crystal; symmetry; functional; remark; net spin moment [μB/atom]
BaMnWO6; P312; WC; -; 0.33
Sr3NiO4; R-3c; r²SCAN+U; the magnetic order is undecided; 0.00
CaSc2In2; P4/mbm; r2SCAN; -; 0.00
CePt; Cmcm; BEEF-vdW; -; 0.00